Calculated properties

When CaAl$_2$Se$_4$ (calcium aluminum selenide) in #82 is calculated with SOGGA (remark: doubtful: it relaxed to a cell whose proportions differ from the given one's by over 8%), the Hill shear modulus is 17.19 GPa, the E$_{Hill}$ is 43.59 GPa, the elastic modulus C$_{11}$ is 77.81 GPa, the elastic modulus C$_{12}$ is 16.75 GPa and the elastic modulus C$_{13}$ is 21.23 GPa. When Ta$_4$NiPt$_3$Si$_4$ (tantalum nickel platinum silicide) in #215 is calculated with PET-OMat-S (machine-learned potential), the Hill shear modulus is 21.19 GPa, the E$_{Hill}$ is 61.07 GPa, the highest phonon frequency at q = 0 for the cell used in the calculation is 296.9 1/cm, the ν$_{VRH}$ is 0.441, the longitudinal sound velocity v$_l$ (polycrystalline) is 4.104 km/s and the aggregate shear-wave velocity V$_S$ is 1.334 km/s. When LuFeSi (lutetium iron silicide) in #129 is calculated with PET-OMat-S (machine-learned potential), the Hill shear modulus is 55.62 GPa, the E$_{Hill}$ is 140.6 GPa, the energy relative to the Pnma phase is -26.76 meV atom⁻¹, the ν$_{VRH}$ is 0.264, the longitudinal sound velocity v$_l$ (polycrystalline) is 4.506 km/s and the aggregate shear-wave velocity V$_S$ is 2.551 km/s. We ran DFT (PBEsol) on Ga2PSb in Pmn21 and found that its Hill shear modulus is 38.16 GPa, its E$_{Hill}$ is 95.55 GPa, its ν$_{VRH}$ is 0.252, its H$_V$ (empirical estimate) is 5.761 GPa, its longitudinal sound velocity v$_l$ (polycrystalline) is 4.767 km/s and its aggregate shear-wave velocity V$_S$ is 2.744 km/s. We ran DFT (PBEsol) on Pb$_3$SnSe$_4$ (lead tin selenide) in #65 and found that its Hill shear modulus is 30.48 GPa, its E$_{Hill}$ is 77.00 GPa, its ν$_{VRH}$ is 0.263, its longitudinal sound velocity v$_l$ (polycrystalline) is 3.473 km/s, its aggregate shear-wave velocity V$_S$ is 1.970 km/s and its θ$_D$^el is 215.0 K. When KHBr2 in R-3m is calculated with PET-OMat-S (machine-learned potential), the Hill shear modulus is 1.78 GPa, the E$_{Hill}$ is 5.04 GPa, the elastic modulus C$_{11}$ is 11.04 GPa, the elastic modulus C$_{12}$ is 7.24 GPa, the elastic modulus C$_{13}$ is 8.18 GPa and the elastic modulus C$_{33}$ is 19.04 GPa. We ran PET-OMat-S+D3(BJ) (machine-learned potential) on IrTeBr in #12 and found that its Hill shear modulus is 25.93 GPa, its E$_{Hill}$ is 65.19 GPa and its ν$_{VRH}$ is 0.257. When Co$_3$AgC (cobalt silver carbide) in #221 is calculated with r2SCAN meta-GGA (remark: doubtful), the Hill shear modulus is 93.55 GPa, the E$_{Hill}$ is 241.2 GPa, the elastic modulus C$_{11}$ is 351.4 GPa, the elastic modulus C$_{12}$ is 110.3 GPa, the elastic modulus C$_{44}$ is 78.90 GPa and the ν$_{VRH}$ is 0.289. When Ga$_7$P$_2$Bi$_2$Sb$_3$ in #160 is calculated with SevenNet-l3i5 (machine-learned potential), the Hill shear modulus is 19.50 GPa, the E$_{Hill}$ is 50.78 GPa, the elastic modulus C$_{11}$ is 66.02 GPa, the elastic modulus C$_{12}$ is 29.06 GPa, the elastic modulus C$_{13}$ is 28.04 GPa and the elastic modulus C$_{33}$ is 85.15 GPa. When intermetallic V$_6$GaIr in #200 (1 + 1 superlattice) is calculated with MACE-MPA-0 (machine-learned potential), the Hill shear modulus is 78.83 GPa, the E$_{Hill}$ is 205.6 GPa, the highest phonon frequency at q = 0 for the cell used in the calculation is 185.3 1/cm, the ν$_{VRH}$ is 0.304, the longitudinal sound velocity v$_l$ (polycrystalline) is 5.678 km/s and the aggregate shear-wave velocity V$_S$ is 3.013 km/s. When KLiZnTe$_2$ (potassium lithium zinc telluride) in #119 is calculated with PET-OMat-S (machine-learned potential), the Hill shear modulus is 8.13 GPa, the E$_{Hill}$ is 21.45 GPa, the elastic modulus C$_{11}$ is 47.85 GPa, the elastic modulus C$_{12}$ is 5.53 GPa, the elastic modulus C$_{13}$ is 9.97 GPa and the elastic modulus C$_{33}$ is 33.54 GPa. When Sc$_3$InO (scandium indium oxide) in #221 is calculated with PET-OMAD-S (machine-learned potential), the Hill shear modulus is 60.30 GPa, the E$_{Hill}$ is 150.7 GPa, the elastic modulus C$_{11}$ is 175.4 GPa, the elastic modulus C$_{12}$ is 62.94 GPa, the elastic modulus C$_{44}$ is 63.18 GPa and the ν$_{VRH}$ is 0.250. When Hf5FeZn4 in P4/mmm is calculated with DFT (PBEsol), the Hill shear modulus is 51.19 GPa, the E$_{Hill}$ is 136.2 GPa, the elastic modulus C$_{11}$ is 184.9 GPa, the elastic modulus C$_{12}$ is 108.5 GPa, the elastic modulus C$_{13}$ is 113.5 GPa and the elastic modulus C$_{33}$ is 161.2 GPa. We ran PET-OMAD-S (machine-learned potential) on Mg$_3$Cd$_2$S$_3$Se$_2$ in #44 and found that its Hill shear modulus is 15.65 GPa, its E$_{Hill}$ is 42.78 GPa, its ν$_{VRH}$ is 0.366, its longitudinal sound velocity v$_l$ (polycrystalline) is 4.477 km/s, its aggregate shear-wave velocity V$_S$ is 2.055 km/s and its θ$_D$^el is 236.7 K. We ran PET-OMAD-S (machine-learned potential) on Sn$_2$GePb in #187 and found that its Hill shear modulus is 15.85 GPa, its E$_{Hill}$ is 42.00 GPa, its elastic modulus C$_{11}$ is 61.06 GPa, its elastic modulus C$_{12}$ is 31.26 GPa, its elastic modulus C$_{13}$ is 25.91 GPa and its elastic modulus C$_{33}$ is 72.36 GPa. When Sn5SeTe4 in C2/m is calculated with PET-OMat-S (machine-learned potential), the Hill shear modulus is 19.78 GPa, the E$_{Hill}$ is 50.90 GPa, the highest phonon frequency at q = 0 for the cell used in the calculation is 115.6 1/cm, the ν$_{VRH}$ is 0.287, the longitudinal sound velocity v$_l$ (polycrystalline) is 3.274 km/s and the aggregate shear-wave velocity V$_S$ is 1.789 km/s.